Simulation summary

We ran AM05 on YGe₃ [Cmcm] (remark: doubtful: it includes the strain energy of another functional's geometry) and found that its formation energy is -0.52 eV per atom.
When Ba2Fe2OS2F2 [I4/mmm] is calculated with r²SCAN, the distance to the next valence band of its spin is 0.12 eV.
We ran r²SCAN on MoCuNi₂ [Pmm2] and found that its electron-phonon coupling constant λ is 0.826 and its electrons' mean free path at 300 K is 2.628 nm.
We ran r2SCAN shifted to the HSE06 gap on LaAl4Cm3O12 [R32] and found that its onset of direct absorption at 1 per μm is 5.91 eV, its calculated onset above band gap is 0.16 eV, its onset of direct absorption at 10 per μm is 6.03 eV, its direct absorption at 589 nm is 0.00 per μm and its efficiency of an ideal solar cell 0.5 μm thick by direct absorption is 0.0 %.
We ran TPSS on Ba₂CuCl₆ [I4/mmm] (remark: doubtful: it includes the strain energy of another functional's geometry) and found that its formation energy is -1.87 eV per atom.
When Ag₃F₄ [I-42d] is calculated with r²SCAN, the electron density of states mass is 6.3 m_e, the effective density of conduction states at 300 K is 4e+20 per cm³, the distance to the next conduction band of its spin is 0.05 eV, the distance to the conduction bottom of the other spin is 0.95 eV, the hole mass is 3.0 m_e and the hole density of states mass is 2.4 m_e.
We ran r²SCAN on a (110) slab of Sc₃ZnO [Pm-3m] (outermost layer ScZnO, subsurface 2 Sc and, on the other side, outermost layer 2 Sc, subsurface ScZnO) and found that its mean surface energy is 1.75 J/m² and its mean tensile surface stress averaged over directions is 1.5 N/m.
We ran r2SCAN+U on Ba₂VOF₆ [Cc] and found that its magnetic moment is 0.10 μB per atom.
When V₃TeI₄Br₃ [P1] is calculated with r2SCAN+U+rVV10, the hole mass within layers is 2.0 m_e, the hole density of states mass is 2.9 m_e, the effective density of valence states at 300 K is 1.3e+20 per cm³, the distance to the next valence band of its spin is 0.01 eV and the distance to the valence top of the other spin is 0.09 eV.
When TiW₂O₈ [P-3m1] is calculated with PET-OMat-S+D3(BJ) (machine-learned potential) (remark: doubtful: the cell is unstable against strain in DFT), the bulk modulus is 47 GPa.
When Ca₃FeRhO₆ [R-3c] is calculated with HSE06 (remark: the magnetic order is undecided), the largest atomic moment is 3.99 μB, the magnetisation is 0.00 T and the lead of parallel spins over the best other order is 0.0 meV per magnetic atom.
When Na₂UPuBr₈ [P2/m] is calculated with r2SCAN+U, the hole mass (along b) is 28 m_e.
When Co₃Ni₂Cu [P4mm] is calculated with GGA-PBEsol, the volume is 10.5 Å³ per atom.
We ran r²SCAN on Cu3ScSe3 [R-3] and found that its electron effective mass is 1.30 electron masses.
We ran HSE06 on Mg₂SbI [I-42d] and found that its calculated least direct gap is 2.44 eV.
We ran HSE06 on nickel monosilicide [Pmmn] (+2.25% shear strain between [001] and [010]) and found that its lowest optical phonon at the zone centre (negative if imaginary) is 188.0 cm⁻¹.
We ran r²SCAN on IrTe₂ on an AlN(0001) substrate and found that its interface energy is 2.06 J/m².
When the (100) surface of Zn2GaO2N [Cmc21] (ending in ZnO over GaN) is calculated with r²SCAN, the surface energy is 0.95 J/m².
We ran r2SCAN with spin–orbit coupling on p-type transport in holmium tetraboride [P4/mbm] (remark: The undoped crystal's own electrons and holes change the coefficient by 10 μV/K or more up to 10²¹ per cm³ at 300 K, up to 10²¹ at 600 K and up to 10²¹ at 900 K, and the second set's often at heavier doping and lower temperature too. Those values hang on the overlap, and on giving electrons and holes the same relaxation time. r2SCAN can close a real gap) and found that its Seebeck coefficient at 300 K (doping 1e+18 per cm³) is 2 μV/K, its Seebeck coefficient at 300 K (doping 1e+19 per cm³) is 2 μV/K, its Seebeck coefficient at 300 K (doping 1e+20 per cm³) is 2 μV/K and its Seebeck coefficient at 300 K (doping 1e+21 per cm³) is 2 μV/K.
We ran r²SCAN on BaCu₁₂Si₆ [R-3m] and found that its volume is 14.7 Å³ per atom.
We ran r²SCAN on AgPtAuO2 [C2/m] and found that its largest atomic moment is 0.13 μB, its magnetisation is 0.01 T, its size of the spin polarisation at Fermi level is 8 % and its lead of parallel spins over the best other order is 8.6 meV per magnetic atom.
When NbPtAl₂ [P4/mmm] (-0.75% uniaxial strain along [001]) is calculated with HSE06, the calculated band gap is 0.00 eV.
When CsLuZnSe₃ [Cmcm] is calculated with r2SCAN+rVV10 shifted to the HSE06 gap, the refractive index at 589 nm (along a) is 2.46, the refractive index at 589 nm (along b) is 2.33 and the refractive index at 589 nm (along c) is 2.47.
We ran r2SCAN+rVV10 on Sr₈AuSb₅ [I-4] and found that its hole mass (in the ab plane) is 1.1 m_e and its hole mass (along c) is 1.3 m_e.